First-principles data

MnFeAs [P-62m] / r²SCAN / plasma frequency 2.14 eV / rms Fermi velocity 2.58 ×10⁵ m/s / resistivity times mean free path 28.9 ×10⁻¹⁶ Ω m² / lowest plasma frequency 1.82 eV / highest plasma frequency 2.68 eV / resistivity times mean free path along best axis 18.6 ×10⁻¹⁶ Ω m²
trichromium dicarbide [No. 167] / r²SCAN / plasma frequency 1.81 eV / rms Fermi velocity 1.48 ×10⁵ m/s / resistivity times mean free path 24.7 ×10⁻¹⁶ Ω m² / lowest plasma frequency 1.66 eV / highest plasma frequency 1.89 eV / resistivity times mean free path along best axis 23.8 ×10⁻¹⁶ Ω m²
Sr2Al3Ge [No. 25] / r²SCAN / plasma frequency 2.99 eV / rms Fermi velocity 5.45 ×10⁵ m/s / resistivity times mean free path 31.0 ×10⁻¹⁶ Ω m² / lowest plasma frequency 2.83 eV / highest plasma frequency 3.12 eV / resistivity times mean free path along best axis 28.0 ×10⁻¹⁶ Ω m²
ZnGa15 [No. 187] / r²SCAN / plasma frequency 8.50 eV / rms Fermi velocity 11.4 ×10⁵ m/s / resistivity times mean free path 8.25 ×10⁻¹⁶ Ω m² / lowest plasma frequency 8.10 eV / highest plasma frequency 9.25 eV / resistivity times mean free path along best axis 7.28 ×10⁻¹⁶ Ω m²
Mg2HfNbN4 [No. 10] / r²SCAN / plasma frequency 4.02 eV / rms Fermi velocity 5.54 ×10⁵ m/s / resistivity times mean free path 17.4 ×10⁻¹⁶ Ω m² / lowest plasma frequency 2.92 eV / highest plasma frequency 4.88 eV / resistivity times mean free path along best axis 12.1 ×10⁻¹⁶ Ω m²
BaAg2BS4 [No. 121] / r²SCAN / plasma frequency 2.26 eV / rms Fermi velocity 2.81 ×10⁵ m/s / resistivity times mean free path 30.3 ×10⁻¹⁶ Ω m² / lowest plasma frequency 2.21 eV / highest plasma frequency 2.29 eV / resistivity times mean free path along best axis 29.6 ×10⁻¹⁶ Ω m²
Sc2PTe [No. 166] / r²SCAN / plasma frequency 3.71 eV / rms Fermi velocity 5.04 ×10⁵ m/s / resistivity times mean free path 18.5 ×10⁻¹⁶ Ω m² / lowest plasma frequency 2.16 eV / highest plasma frequency 4.28 eV / resistivity times mean free path along best axis 14.0 ×10⁻¹⁶ Ω m²
Cs2TlAg2Br7 [I4/mmm] / r2SCAN+rVV10 / plasma frequency 2.33 eV / rms Fermi velocity 6.18 ×10⁵ m/s / resistivity times mean free path 56.4 ×10⁻¹⁶ Ω m² / lowest plasma frequency 0.23 eV / highest plasma frequency 2.85 eV / resistivity times mean free path along best axis 37.7 ×10⁻¹⁶ Ω m²
RhPd2Pt [No. 123] / r²SCAN / plasma frequency 6.71 eV / rms Fermi velocity 4.40 ×10⁵ m/s / resistivity times mean free path 5.82 ×10⁻¹⁶ Ω m² / lowest plasma frequency 6.58 eV / highest plasma frequency 6.77 eV / resistivity times mean free path along best axis 5.78 ×10⁻¹⁶ Ω m²
Sr4Cu3Ag [No. 25] / r²SCAN / plasma frequency 4.00 eV / rms Fermi velocity 5.53 ×10⁵ m/s / resistivity times mean free path 18.8 ×10⁻¹⁶ Ω m² / lowest plasma frequency 2.99 eV / highest plasma frequency 4.73 eV / resistivity times mean free path along best axis 14.3 ×10⁻¹⁶ Ω m²
Ba2AlSn2 [No. 12] / r²SCAN / plasma frequency 2.31 eV / rms Fermi velocity 4.09 ×10⁵ m/s / resistivity times mean free path 40.2 ×10⁻¹⁶ Ω m² / lowest plasma frequency 1.03 eV / highest plasma frequency 3.50 eV / resistivity times mean free path along best axis 18.4 ×10⁻¹⁶ Ω m²
Ti3IrN [No. 221] / r²SCAN / plasma frequency 4.41 eV / rms Fermi velocity 4.11 ×10⁵ m/s / resistivity times mean free path 11.4 ×10⁻¹⁶ Ω m²
Mo2Co3Ir3 [Pm] / r²SCAN / plasma frequency 2.54 eV / rms Fermi velocity 2.43 ×10⁵ m/s / resistivity times mean free path 21.3 ×10⁻¹⁶ Ω m² / lowest plasma frequency 2.26 eV / highest plasma frequency 2.96 eV / resistivity times mean free path along best axis 15.8 ×10⁻¹⁶ Ω m²
Y2Nb4Ga3C3 [C2/c] / r²SCAN / plasma frequency 2.10 eV / rms Fermi velocity 2.51 ×10⁵ m/s / resistivity times mean free path 31.4 ×10⁻¹⁶ Ω m² / lowest plasma frequency 1.87 eV / highest plasma frequency 2.42 eV / resistivity times mean free path along best axis 24.6 ×10⁻¹⁶ Ω m²
Sr3Au4Al4 [I-43m] / r²SCAN / plasma frequency 3.17 eV / rms Fermi velocity 3.43 ×10⁵ m/s / resistivity times mean free path 18.4 ×10⁻¹⁶ Ω m²
La2Co2Ni15 [R-3m] / r²SCAN / plasma frequency 2.91 eV / rms Fermi velocity 2.15 ×10⁵ m/s / resistivity times mean free path 16.9 ×10⁻¹⁶ Ω m² / lowest plasma frequency 2.89 eV / highest plasma frequency 2.95 eV / resistivity times mean free path along best axis 15.9 ×10⁻¹⁶ Ω m²
TiPd8Sn2 [C2/m] / r²SCAN / plasma frequency 3.04 eV / rms Fermi velocity 3.53 ×10⁵ m/s / resistivity times mean free path 21.0 ×10⁻¹⁶ Ω m² / lowest plasma frequency 2.67 eV / highest plasma frequency 3.55 eV / resistivity times mean free path along best axis 15.8 ×10⁻¹⁶ Ω m²
Zr3As2 [No. 62] / r²SCAN / plasma frequency 2.06 eV / rms Fermi velocity 2.48 ×10⁵ m/s / resistivity times mean free path 32.3 ×10⁻¹⁶ Ω m² / lowest plasma frequency 1.68 eV / highest plasma frequency 2.43 eV / resistivity times mean free path along best axis 26.9 ×10⁻¹⁶ Ω m²
La2Ni3AuGe4 [P-4m2] / r²SCAN / plasma frequency 4.53 eV / rms Fermi velocity 5.42 ×10⁵ m/s / resistivity times mean free path 13.3 ×10⁻¹⁶ Ω m² / lowest plasma frequency 3.71 eV / highest plasma frequency 4.89 eV / resistivity times mean free path along best axis 11.3 ×10⁻¹⁶ Ω m²
C49 TiSi2 [Cmcm] / r²SCAN / plasma frequency 3.28 eV / rms Fermi velocity 4.83 ×10⁵ m/s / resistivity times mean free path 23.0 ×10⁻¹⁶ Ω m² / lowest plasma frequency 2.30 eV / highest plasma frequency 3.77 eV / resistivity times mean free path along best axis 18.2 ×10⁻¹⁶ Ω m² [lab value: TiSi2 (Fddd): plasma energy 4.2 eV (optical)]
ScFe2NiC [No. 123] / r²SCAN / plasma frequency 2.71 eV / rms Fermi velocity 2.48 ×10⁵ m/s / resistivity times mean free path 19.2 ×10⁻¹⁶ Ω m² / lowest plasma frequency 1.83 eV / highest plasma frequency 3.91 eV / resistivity times mean free path along best axis 9.90 ×10⁻¹⁶ Ω m²
La5Si4 [No. 92] / r²SCAN / plasma frequency 1.15 eV / rms Fermi velocity 1.46 ×10⁵ m/s / resistivity times mean free path 59.0 ×10⁻¹⁶ Ω m² / lowest plasma frequency 1.12 eV / highest plasma frequency 1.22 eV / resistivity times mean free path along best axis 54.2 ×10⁻¹⁶ Ω m²
VMn5Al4 [No. 123] / r²SCAN / plasma frequency 4.53 eV / rms Fermi velocity 4.81 ×10⁵ m/s / resistivity times mean free path 13.8 ×10⁻¹⁶ Ω m² / lowest plasma frequency 3.32 eV / highest plasma frequency 5.03 eV / resistivity times mean free path along best axis 11.1 ×10⁻¹⁶ Ω m²
Zr2Rh4Ir2B [I4/mmm] / r²SCAN / plasma frequency 4.64 eV / rms Fermi velocity 4.63 ×10⁵ m/s / resistivity times mean free path 11.3 ×10⁻¹⁶ Ω m² / lowest plasma frequency 4.55 eV / highest plasma frequency 4.83 eV / resistivity times mean free path along best axis 10.8 ×10⁻¹⁶ Ω m²